{"formula": "LaCd₂SbO₆", "sg": "R3", "xc": "PBE0", "calculated band gap [eV]": 3.99}